{"formula": "Ba2NiOsO6", "sg": "P-3m1, #164", "case": "osmium-189 Mössbauer spectra", "xc": "r2SCAN meta-GGA", "mean isomer shift δ (vs. ¹⁸⁹Ir source) [mm/s]": -0.79}